compound	space group	system	functional	result	experiment
Al4SiO8	C2/m	(001) biaxial strain, ε_∥ = -3.6%, ε_⊥ = 0	hybrid DFT (HSE06)	theoretical E_g 7.44 eV	unstrained Al4SiO8 (mullite, Pbam): band gap 7.7 eV (single crystal, electron energy loss)
Ba4HfRu3O12	R-3m	-	DFT (r2SCAN)	bulk modulus K 133 GPa	-